r2SCAN meta-GGA predicts that CeCs2F6 (#164) has an energy spacing of the two uppermost valence bands of 0.00 eV. HSE06 hybrid DFT predicts that HfSi2Ta2Zr (#8) has a V/N of 17.3 Å³ per atom. r2SCAN with spin–orbit coupling predicts that p-type conduction in Nowotny–Juza LiNZn (remark: The undoped crystal's own electrons and holes change the coefficient by 10 μV/K or more up to 10¹⁸ per cm³ at 900 K, and the second set's often at heavier doping and lower temperature too. Those values hang on the gap, and on giving electrons and holes the same relaxation time. r2SCAN usually makes a gap too narrow. HSE06 gives these bands a gap of 1.90 eV) has a (PF/τ)_max (300 K) of 19 ×10¹⁰ W/(m K² s), a (PF/τ)_max (600 K) of 53 ×10¹⁰ W/(m K² s) and a (PF/τ)_max (900 K) of 90 ×10¹⁰ W/(m K² s). r2SCAN meta-GGA gives GaMgNiPt (#119) a distance between the nearest magnesium and nickel atoms of 2.65 Å, a distance between the nearest magnesium and platinum atoms of 2.65 Å and a distance between the nearest nickel and gallium atoms of 2.65 Å.